Computed values

Ga3Ti4Hf2N3 (C2/c, no. 15)
functional: r2SCAN
plasma energy: 2.62 eV
root-mean-square Fermi velocity: 3.05 ×10⁵ m/s
resistivity–mean free path product (ρλ): 23.7 ×10⁻¹⁶ Ω m²
lowest plasma frequency ωp: 2.21 eV
highest plasma frequency ωp in any direction: 2.88 eV
resistivity–mean free path product along the best axis: 20.8 ×10⁻¹⁶ Ω m²

In5RuZr (P4/mmm, no. 123)
functional: r2SCAN
plasma energy: 4.64 eV
root-mean-square Fermi velocity: 6.74 ×10⁵ m/s
resistivity–mean free path product (ρλ): 16.5 ×10⁻¹⁶ Ω m²
lowest plasma frequency ωp: 4.34 eV
highest plasma frequency ωp in any direction: 4.78 eV
resistivity–mean free path product along the best axis: 15.4 ×10⁻¹⁶ Ω m²